First-principles data

CsSnSb [R3m] by vdW-DF2 → unit cell volume (hexagonal axes, Z = 3) 419.5 Å³
CaHg3STe3 [Amm2] by HSE06 → cell volume V 562.0 Å³, number of atoms in the cell 16
Y3SiO [Pnma] by r²SCAN → unit cell volume 416.6 Å³, number of formula units Z 4
Ag2GeS3 [Cmc21] by vdW-DF3-opt2 → unit cell volume 533.4 Å³, number of atoms in the cell 24, volume per atom 22.22 Å³
Mg3Cd2ZnSe6 [P3m1] by PBEsol → volume of the conventional unit cell (Z = 1) 315.0 Å³, volume per atom 26.25 Å³
CoPdCu [P3m1] by MACE-MPA-0 (machine-learned potential) → unit cell volume 39.27 Å³, number of atoms in the cell 3
U4Ru7Ge6 [Im-3m] by r²SCAN → unit cell volume 579.7 Å³, number of formula units Z 2
BaIrRhP2 [I-4m2] by PET-OMat-S (machine-learned potential) → conventional cell volume (10 atoms) 202.3 Å³, volume per atom 20.23 Å³
VMoPt14 [Imm2] by r²SCAN → cell volume V (32 atoms) 485.4 Å³
phenacite-type Ge3N4 by LDA → unit cell volume (14 atoms) 169.8 Å³, volume per atom 12.13 Å³
AuCuCo2As2 [P-4m2] by PBE → conventional cell volume 87.55 Å³, number of formula units Z 1, volume per atom 14.59 Å³
Al2(CN2)3 [C2/m] by r²SCAN → unit cell volume 233.0 Å³, number of atoms in the cell 22